DFT results

| Crystal | Symmetry | Theory | Result |
|---|---|---|---|
| Nb2W3B2 | C2/m, no. 12 | r2SCAN | G 150 GPa; Young's modulus 382 GPa; Poisson's ratio 0.28; crystallographic density D_x 13.3 g/cm³; K 284 GPa; Ranganathan–Ostoja-Starzewski anisotropy index 0.66 |
| TiAs2O7 | C2/c, no. 15 | r2SCAN | G 55.7 GPa; Young's modulus 139 GPa; Poisson's ratio 0.25; crystallographic density D_x 4.07 g/cm³; K 87.8 GPa; Ranganathan–Ostoja-Starzewski anisotropy index 0.88 |
| Sr4Ni3O10 | P21/c | r2SCAN | G 57 GPa; Young's modulus 148 GPa |
| C14H16N2 | P2_1/c, no. 14 | r2SCAN+rVV10 | G 5.5 GPa; Young's modulus 14.4 GPa; Poisson's ratio 0.32; crystallographic density D_x 1.31 g/cm³; K 12.6 GPa; Ranganathan–Ostoja-Starzewski anisotropy index 2.3 |
| Zr5Ru | C2/m, no. 12 | r2SCAN | G 48.9 GPa; Young's modulus 127 GPa; Poisson's ratio 0.29; crystallographic density D_x 7.27 g/cm³; K 102 GPa; Ranganathan–Ostoja-Starzewski anisotropy index 0.33 |
| MgAl2V3O8 | R-3m | r2SCAN | G 103 GPa; Young's modulus 265 GPa |
| NaAsTe2 | C2, no. 5 | r2SCAN+rVV10 | G 10 GPa; Young's modulus 27 GPa |
| Sc3CrS6 | R-3 | r2SCAN | G 45.8 GPa; Young's modulus 113 GPa; Poisson's ratio 0.23; crystallographic density D_x 3.12 g/cm³; K 70.2 GPa; Ranganathan–Ostoja-Starzewski anisotropy index 0.04 |
| CdMn2Cl6 | P-31m, no. 162 | r2SCAN+U+rVV10 | G 12 GPa; Young's modulus 31 GPa |
| LiMgGe | Pmmn, no. 59 | r2SCAN | G 42 GPa; Young's modulus 99 GPa |
| LiHoP4O12 | C2/c, no. 15 | r2SCAN | G 38.9 GPa; Young's modulus 96.4 GPa; Poisson's ratio 0.24; crystallographic density D_x 3.70 g/cm³; K 60.2 GPa; Ranganathan–Ostoja-Starzewski anisotropy index 0.62 |
| Ca2CuGa2 | C2/m | r2SCAN | G 26.4 GPa; Young's modulus 67.7 GPa; Poisson's ratio 0.28; crystallographic density D_x 4.27 g/cm³; K 51.6 GPa; Ranganathan–Ostoja-Starzewski anisotropy index 0.38 |
| In5Bi3 | I4/mcm | r2SCAN+rVV10 | G 7.7 GPa; Young's modulus 22.0 GPa; Poisson's ratio 0.42; crystallographic density D_x 8.85 g/cm³; K 47.6 GPa; Ranganathan–Ostoja-Starzewski anisotropy index 2.0 |
| BaCu2SnSe4 | Ama2, no. 40 | r2SCAN+rVV10 | G 23 GPa; Young's modulus 58 GPa |
| CdTl2SnPo4 | I-42m, no. 121 | r2SCAN+rVV10 | G 13.7 GPa; Young's modulus 34.9 GPa; Poisson's ratio 0.28; crystallographic density D_x 8.93 g/cm³; K 25.9 GPa; Ranganathan–Ostoja-Starzewski anisotropy index 0.39 |
| Sc2CrB6 | Pbam, no. 55 | r2SCAN | G 212 GPa; Young's modulus 476 GPa; Poisson's ratio 0.12; crystallographic density D_x 4.09 g/cm³; K 208 GPa; Ranganathan–Ostoja-Starzewski anisotropy index 0.07 |